- Sc7V9O24 (space group P1): r2SCAN+U total magnetic moment 18.0 μB per formula unit
- Fe2GeN3 (space group Cc): r2SCAN meta-GGA total magnetic moment 0.00 μB/formula unit